[r2SCAN] BiPTe in Pnma: enthalpy of formation = 0.07 eV per atom
[r2SCAN] trigonal CaHf(PO4)2 in P-3m1: enthalpy of formation = -3.01 eV per atom